crystal, symmetry, theory, result
AlB2-type scandium diboride, -, GGA-PBEsol, unit cell volume (Z = 1) 29.57 Å³
rhombohedral tantalum vanadium iodide TaVI6, "R3, rhombohedral", r²SCAN, "unit cell volume (hexagonal axes, Z = 3) 938.2 Å³; volume per atom 39.09 Å³"
orthorhombic gallium aluminum antimonide Ga2AlSb3, "F222, orthorhombic", GGA-PBEsol, unit cell volume 549.0 Å³; number of atoms in the cell 24
GaAl6Sb3As4, C2/m, PET-OMat-S (machine-learned potential), unit cell volume 589.9 Å³; number of atoms in the cell 28
trigonal NbWS2Se2, "P3m1, trigonal", PBE+D3(BJ), unit cell volume 230.3 Å³; number of formula units Z 2; volume per atom 19.20 Å³
monoclinic gallium aluminum antimonide Ga3Al2Sb5, "C2, monoclinic", PET-OMat-S (machine-learned potential), unit cell volume 602.2 Å³; number of formula units Z 2
V3WS8, Imm2, PBE+D3(BJ), unit cell volume (Z = 2) 400.3 Å³; volume per atom 16.68 Å³
monoclinic C18H10I2O2S2, "P21/c, monoclinic", HSE06+D3(BJ), unit cell volume 863.2 Å³; number of atoms in the cell 68; volume per atom 12.69 Å³
tetragonal Ta-Au compound TaAu4, "I4/m, tetragonal", r²SCAN, unit cell volume (10 atoms) 172.9 Å³
LaPd3H6, R3, vdW-DF-cx, unit cell volume (hexagonal axes) 292.5 Å³; number of formula units Z 3
tetragonal Co-W-Al compound Co2WAl2, "I4/mmm, tetragonal", GGA-PBEsol, unit cell volume (Z = 2) 132.4 Å³
orthorhombic silicon disulfide, -, r²SCAN+D3(BJ), unit cell volume 289.9 Å³; number of atoms in the cell 12
Sc2Hf4Pd16Si7, P4/mmm, DFT-LDA, unit cell volume (58 atoms) 855.5 Å³
rhombohedral potassium gold arsenide K5AuAs2, "R-3m, rhombohedral", MACE-MPA-0+D3(BJ) (machine-learned potential), unit cell volume (hexagonal axes) 722.3 Å³; number of formula units Z 3
orthorhombic indium scandium nitride In5ScN6, "Pmm2, orthorhombic", GFN1-xTB (tight binding), unit cell volume (12 atoms) 174.4 Å³
orthorhombic Ir-Pt compound IrPt3, "Cmmm, orthorhombic", DFT-LDA, unit cell volume (8 atoms) 116.1 Å³
tetragonal Ti-Nb-Co compound Ti3NbCo2, "P4/mmm, tetragonal", MACE-MPA-0 (machine-learned potential), unit cell volume 87.96 Å³; number of atoms in the cell 6
tetragonal barium cadmium tungsten nitride BaCd2WN4, "I-42m, tetragonal", r²SCAN, unit cell volume 261.9 Å³; number of atoms in the cell 16; volume per atom 16.37 Å³
rhombohedral nickel titanate (NiTiO3), "R3, rhombohedral", rigid-ion Morse (force field), unit cell volume (hexagonal axes) 625.9 Å³; number of formula units Z 12
MnAl, Pnma, r²SCAN, unit cell volume 111.7 Å³; number of formula units Z 4; volume per atom 13.96 Å³
hexagonal Al6Sb5As, "P-62m, hexagonal", MACE-MPA-0 (machine-learned potential), unit cell volume (12 atoms) 272.1 Å³
hexagonal Ta-W compound TaW2, "P63/mmc, hexagonal", vdW-DF-cx, unit cell volume (12 atoms) 204.8 Å³; volume per atom 17.07 Å³
Y3CuO6, P-1, r²SCAN+U, unit cell volume 128.8 Å³; number of atoms in the cell 10; volume per atom 12.88 Å³
tetragonal RbK2IF8, "I-4m2, tetragonal", r²SCAN, unit cell volume 416.6 Å³; number of atoms in the cell 24